Computed values

Calculations on ZnCu₂SiSe₂S₂ (space group C2, monoclinic) with AMSET without the carriers' screening of phonons (r2SCAN's bands fitted to HSE06's, with spin-orbit coupling) yield an n-type carrier mobility at 600 K computed with AMSET of 138 cm2/V·s, an AMSET power factor at 600 K and optimal electron doping of 5.8 μW/(cm K²), a Seebeck coefficient calculated with AMSET at 600 K and an electron concentration of 10¹⁹ cm⁻³ of -193 μV K⁻¹, a peak n-type ZT at 600 K with an assumed lattice thermal conductivity of 0.28, a second-best-axis μ_n at 600 K computed with AMSET of 143 cm2/V·s and a 1/τ_POP (electrons, pure crystal, 600 K) of 53.1 per ps.
Calculations on the Ba-Ca-Sn compound BaCaSn (space group Pnma, orthorhombic) with AMSET without the carriers' screening of phonons (r2SCAN's bands fitted to HSE06's, with spin-orbit coupling) yield an n-type carrier mobility at 600 K computed with AMSET of 50 cm2/V·s, an AMSET power factor at 600 K and optimal electron doping of 6.6 μW/(cm K²), a Seebeck coefficient calculated with AMSET at 600 K and an electron concentration of 10¹⁹ cm⁻³ of -263 μV K⁻¹, a peak n-type ZT at 600 K with an assumed lattice thermal conductivity of 0.32, a second-best-axis μ_n at 600 K computed with AMSET of 26 cm2/V·s and a 1/τ_POP (electrons, pure crystal, 600 K) of 99.1 per ps.